DFT results

Calculations on GaY4Se3 (Cmmm) with r2SCAN yield an average imaginary part of the interband relative permittivity (800–2500 nm) of 14.
With r2SCAN+rVV10, we obtain for Rb2KAlCl6 (Fm-3m) a VB1–VB2 splitting of 0.00 eV.
Calculations on Fm-3m Ca(111) on F-43m BAs(111)B with r2SCAN+rVV10 yield a minimum interfacial distance of 2.99 angstrom.
Calculations on interstitial H in GaAl3As4 (P-43m) with r2SCAN with HSE06 band edges yield a (+1/−1) defect level above the top of the valence band of 1.02 eV and a (+1/−1) defect level below the bottom of the conduction band of 0.88 eV.
With r2SCAN, we obtain for the (100) surface of HfNiGe (Pnma) (ending in Hf over Ni) an isotropic surface stress f (tensile positive) of 0.8 N/m.
With r2SCAN with HSE06 band edges, we obtain for a uranium-on-thulium antisite defect (UTm) in UTm6O12 (R-3) (remark: further charges may be stable) an unpaired electron count excluding 4f shells at charge +3 of 0.00, an unpaired electron count excluding 4f shells at charge +2 of 1 and an unpaired electron count excluding 4f shells at charge +1 of 0.00.
Calculations on PZT 50/50 (P4mm) with r2SCAN yield an effective LO phonon energy ħω_LO of 54 meV.
With r2SCAN, we obtain for HgCu2Tl3F9 (P-3m1) a NN Cu–F separation of 2.00 angstrom, a NN Hg–F separation of 2.30 angstrom and a NN Tl–F separation of 2.93 angstrom.
With r2SCAN shifted to the HSE06 gap, we obtain for CuNaF4 (P2_1/c) a long-wavelength refractive index of 1.66, a high-frequency relative permittivity of 2.74, a n(589 nm) of 1.71, a long-wavelength birefringence of 0.256, a birefringence Δn at 589 nm of 0.280 and an Abbe value of 14.
With AM05, we obtain for Br substituting for Cl in Cs2SeF4Cl2 (I4/m) (1 in 8) a theoretical widest gap in the density of states around EF of 2.914 eV and a theoretical E_gap (HOMO-LUMO) of 2.914 eV.
Calculations on ZrSeS (Pmn2_1) with r2SCAN+rVV10 yield an in-plane conduction-band effective mass of 0.49 m_e, an n-type DOS effective mass of 2.2 m_e, a conduction band effective density of states Nc at 300 K of 8.1e+19 cm⁻³, an energy difference between the first and second conduction bands of 0.00 eV, a valence-band hole effective mass of 0.43 m_e and a hole mass mh along the layers of 0.35 m_e.
Calculations on Y2CaS4 (Pnma) with HSE06 yield a theoretical bandgap of 2.46 eV.
Calculations on AuSi (Cmcm) with r2SCAN yield a bulk modulus of 94 GPa.
With r2SCAN+rVV10, we obtain for orthorhombic cesium lead chloride (Pnma) a distance to the convex hull of 10 meV atom⁻¹, an E_coh per atom of 3.39 eV per atom, a density of 4.29 g/cc and a formation energy with SOC of -1.766 eV per atom. In the lab, CsPbCl3 (Pnma) shows a density of 4.24 g/cm³ (orthorhombic, 298 K).
Calculations on Ca2CuZn6 (P-3m1) with r2SCAN yield a plasma energy ħω_p of 5.49 eV, a root-mean-square Fermi velocity of 6.73 ×10⁵ m/s, a ρλ of 12.0 ×10⁻¹⁶ Ω m², a smallest principal plasma frequency of 5.10 eV, a plasma frequency along the direction where it is highest of 5.68 eV and a resistivity scaling figure of merit ρλ for the best axis of 11.4 ×10⁻¹⁶ Ω m².
With PBEsol, we obtain for ZrPtNi4 (F-43m) (at 2.5 GPa) a min. optical phonon freq. at Γ (imag. as negative) of 126.9 cm⁻¹.
Calculations on YScRu4 (F-43m) with r2SCAN yield a magnetization of 0.071 T and a spin polarization at the Fermi level of -42 %.
Calculations on PtNi3 (C2/m) with r2SCAN yield a L* (CIELAB colour) of 86, a CIELAB a* of 0.00, a color parameter b* of 3 and a CIELAB chroma C* of 3.
Calculations on Zn5PtZr6 (Immm) with r2SCAN yield a volume dependence of the magnetic moment, ∂ln m/∂ln V of 21.7 and a bulk modulus of 121 GPa.
Calculations on MnZrAs2O8 (I-4m2) (at a temperature of 300 K) with r2SCAN+U yield an intragranular κ_lat along the a axis (grain size 100 nm) of 4.7 W/mK, a b-axis lattice thermal conductivity of a single 100 nm grain of 4.7 W/mK and a lattice thermal conductivity along the c axis within a single 100 nm grain of 5.8 W/mK.
Calculations on Zn4Nb (R-3m) (constrained to the NbAu4 lattice) with r2SCAN+rVV10 yield a N(E) within ~0.2 eV of EF of 0.592 states/eV per atom.
Calculations on tristrontium uranate (P2_1/c) with r2SCAN yield a distance to the convex hull of 6 meV atom⁻¹, an E_coh per atom of 6.14 eV per atom, a density of 6.13 g/cc and a formation energy with SOC of -3.375 eV per atom. Experiment gives Sr3UO6 (P21) a formation enthalpy of -3263.4 kJ/mol, or -3.3823 eV/atom (298.15 K, weighted average of two sets of experiments, solution calorimetry).
Calculations on Bi2CaS4 (Pnma) with r2SCAN shifted to the HSE06 gap+SOC yield a theoretical optical absorption onset relative to Eg of 0.24 eV, a direct absorption onset at α = 10 μm⁻¹ of 2.21 eV, a direct optical absorption coefficient α at λ = 589 nm of 8.8 per μm and a limiting efficiency of a 0.5-micrometre-thick solar cell based on the direct absorption spectrum of 25.4 %.
With r2SCAN+U, we obtain for PtCu6O8 (P-1) a mean atomic volume of 10.7 Å³ per atom.
With r2SCAN, we obtain for Al6Fe (Cmcm) an average imaginary part of the interband relative permittivity (800–2500 nm) of 41.
With r2SCAN+rVV10, we obtain for double-layer TaTe2 (remark: this method failed a lab check: work of separation) a W_sep of 0.451 J/m2.
With r2SCAN, we obtain for VCo4Be3 (P4/mmm) a bulk modulus of 229 GPa.
With r2SCAN, we obtain for a vacancy–vacancy defect pair (VIn–VP) in zinc-blende indium phosphide (F-43m) a metastable (0/−1) defect level above the top of the valence band of 0.80 eV and a metastable (−1/−2) defect level above the top of the valence band of 0.46 eV.
With r2SCAN, we obtain for MnAg2SiS4 (I-42m) a Si-site Vzz of 0.21 ×10²¹ V/m², an EFG asymmetry parameter η at the Si site of 0.06, a S-site Vzz of 10.5 ×10²¹ V/m², an EFG asymmetry parameter η at the S site of 0.31, an unsigned quadrupole coupling constant (QCC) of S of 17.6 MHz and a maximum sulfur nuclear quadrupole resonance (NQR) frequency of 8.95 MHz.
With r2SCAN, we obtain for NaY(NH2)4 (Cc) a formation energy per atom of -0.62 eV per atom.
With HSE06, we obtain for Mg2SiO4 (Cmc21) a theoretical bandgap of 6.75 eV. Experimentally, Mg2SiO4 (forsterite, Pnma) has an optical gap of 7.5 eV (single crystal, onset of absorption, possibly excitonic, band gap may be higher, optical transmission).
Calculations on Sr2Ir3AuGa4 (P-4m2) with r2SCAN yield an average Bader volume of Sr of 17.5 Å³, an average Bader volume of Ir of 25.9 Å³, an average Bader volume of Au of 23.0 Å³ and an average Bader volume of Ga of 14.7 Å³.